DFT results

Q: What does r2SCAN give for InP2Se6Tl (P-1, no. 2)?
A: The cohesive energy is 3.03 eV per atom.